Task: estimate the r2SCAN+rVV10 result for meyerhofferite (CaB3O3(OH)5·H2O).
Answer: heat of formation -1.95 eV atom⁻¹

Q: What does DFT-r2SCAN give for La5Sn3As (No. 193)?
A: The principal EFG component V_zz at the Sn site is 10.8 ×10²¹ V/m², the (V_xx − V_yy)/V_zz at the Sn site is 0.01, the principal EFG component V_zz at the As site is -2.57 ×10²¹ V/m², the (V_xx − V_yy)/V_zz at the As site is 0.00, the absolute value of the nuclear quadrupole coupling constant of arsenic is 19.3 MHz and the frequency of the uppermost As NQR line is 9.67 MHz.

Task: estimate the DFT-r2SCAN result for MnFeCo (P21/m).
Answer: average volume per atom 12.2 Å^3/atom

Task: estimate the DFT-r2SCAN result for Cu2NbGe (No. 123).
Answer: avg. Bader charge (Cu) -0.25 e, avg. Bader charge (Nb) 1.05 e and avg. Bader charge (Ge) -0.55 e

Task: estimate the HSE06 with spin–orbit coupling result for valence-band holes in Hf3Pd4As4 (No. 6).
Answer: thermopower S with 1e+18 carriers/cm³ at 300 K -13 uV/K, thermopower S with 1e+19 carriers/cm³ at 300 K -12 uV/K, thermopower S with 1e+20 carriers/cm³ at 300 K -7 uV/K and thermopower S with 1e+21 carriers/cm³ at 300 K 20 uV/K

Q: What does r2SCAN+rVV10 give for IrO2 (110) on CuSe2 (101)?
A: The separation work is 1.22 J/m², the d_min (film–substrate) is 1.85 Å and the contact potential difference V_CPD is 0.80 eV.

Task: estimate the r2SCAN+U result for SrV2O5 (No. 59) (at 300 K).
Answer: heat-carrier mean free path (median) 29 nm, median group velocity v_g of the heat carriers 3.0 km s⁻¹ and τ_median of heat-conducting phonons 9.8 ps

Q: What does DFT-r2SCAN give for Hf3AlO (Cmcm)?
A: The absolute value of the nuclear quadrupole coupling constant of oxygen is 1.07 MHz and the frequency of the uppermost O NQR line is 0.287 MHz.